Simulation summary

| Compound | Symmetry | Method | Unit cell volume (hexagonal axes) [Å³] | Number of atoms in the cell |
|---|---|---|---|---|
| AuNiSrZn | R3m, no. 160 | hybrid DFT (HSE06) | 262.7 | 12 |